First-principles data

When hexagonal La2 Ni1 Sb2 (P63/mmc) is calculated with r²SCAN+rVV10, the formation energy is -1.17 eV per atom.

When hexagonal aluminum diboride (P6/mmm) is calculated with DFT (PBEsol), the formation energy is -0.07 eV per atom. As measured, it has a formation enthalpy of -16 kcal/mol, or -0.231 eV/atom (298 K).

We ran r2SCAN meta-GGA on monoclinic Na3CmV2O8 (P21/c) and found that its formation energy is -2.69 eV per atom.

When orthorhombic Ba1 Co1 O5 Sm2 (Immm) is calculated with r²SCAN+U, the formation energy is -3.08 eV per atom.

When triclinic C30H28N2O14Zn3 (P-1) is calculated with r²SCAN+rVV10, the formation energy is -0.47 eV per atom.

We ran MACE-MPA-0 (machine-learned potential) on orthorhombic Ce1 Ga6 Ir2 La1 (Amm2) and found that its formation energy is -0.65 eV per atom.

When In3LaY2Ga3 (Amm2) is calculated with PET-OMAD-S (machine-learned potential), the formation energy is -0.56 eV per atom.

When Zn2SnGeAs4 (I-4) (1 + 1 superlattice) is calculated with DFT (PBEsol) (remark: doubtful: a label or description may not fit the structure that was computed), the formation energy is -0.13 eV per atom.

When orthorhombic In4 La1 Mn1 (Pmma) is calculated with r2SCAN meta-GGA, the formation energy is -0.34 eV per atom.

We ran r²SCAN+rVV10 on trigonal Co3 Ni1 S4 (P-3m1) and found that its formation energy is -0.48 eV per atom.

When inverse spinel magnesium indium oxide (Imma) is calculated with r2SCAN meta-GGA, the formation energy is -2.15 eV per atom.

When tetragonal cobalt(II) telluride (P4/nmm) is calculated with r²SCAN+rVV10, the formation energy is 0.01 eV per atom. As measured, CoTe (NiAs type, P63/mmc) has a formation enthalpy of -37.6 kJ/mol (298 K).

When tetragonal Ni1 O6 S1 Sr2 (I4/m) is calculated with DFT (PBEsol), the formation energy is -1.80 eV per atom.

When tetragonal Ca2 Cd1 O12 Ti2 Zn1 Zr2 (P42) is calculated with r2SCAN meta-GGA, the formation energy is -3.09 eV per atom.

We ran r²SCAN+D3(BJ) on monoclinic Hf1 Pt1 Te4 (C2/m) and found that its formation energy is -0.58 eV per atom.

We ran WC on tetragonal Ag5 Au1 In2 (I4/mmm) (remark: doubtful: it includes the strain energy of another functional's geometry) and found that its formation energy is -0.07 eV per atom.

When V2InC (P63/mmc) is calculated with r2SCAN meta-GGA, the formation energy is -0.46 eV per atom.

We ran r²SCAN+rVV10 on orthorhombic Bi1 La4 N1 S2 (Cmcm) and found that its formation energy is -1.91 eV per atom.

When Mg3Au12In (P4/mmm) is calculated with r2SCAN meta-GGA, the formation energy is -0.32 eV per atom.

We ran r2SCAN meta-GGA on orthorhombic C1 Co2 La2 Si1 (Immm) and found that its formation energy is -0.43 eV per atom.

We ran r²SCAN+rVV10 on monoclinic Ge1 Sb1 Te3 (P21/m) and found that its formation energy is -0.06 eV per atom.

We ran r2SCAN meta-GGA on tetragonal Ba2 Cd1 F2 Se2 (P-4m2) and found that its formation energy is -2.70 eV per atom.

When monoclinic Al1 Ca2 O6 Ta1 (P21/c) is calculated with RPBE, the formation energy is -2.87 eV per atom.

When NaCu3Mg2Ru2O12 (Pn-3) is calculated with r²SCANh, the formation energy is -1.38 eV per atom.

We ran r2SCAN meta-GGA on cubic Fe1 H3 Mg1 (Pm-3m) and found that its formation energy is -0.12 eV per atom.

When orthorhombic Co5 Ga1 Sc6 (Immm) is calculated with r2SCAN meta-GGA, the formation energy is -0.36 eV per atom.

We ran r2SCAN meta-GGA on Rb4Sr3UO8 (R-3m) and found that its formation energy is -2.58 eV per atom.

When cubic Al18 Mg3 W2 (Fd-3m) is calculated with r2SCAN meta-GGA, the formation energy is -0.11 eV per atom.

We ran r²SCAN+rVV10 on rhombohedral Br6 Cs1 K2 La1 (R3) and found that its formation energy is -2.08 eV per atom.

We ran DFT-LDA on cubic Cd3 V1 (Pm-3m) (remark: doubtful: it includes the strain energy of another functional's geometry) and found that its formation energy is 0.33 eV per atom.

We ran r2SCAN meta-GGA on monoclinic La1 O5 Pu1 (C2/c) and found that its formation energy is -2.92 eV per atom.

When monoclinic Ba2 Fe2 Ge2 N1 (C2/m) is calculated with r2SCAN meta-GGA, the formation energy is -0.51 eV per atom.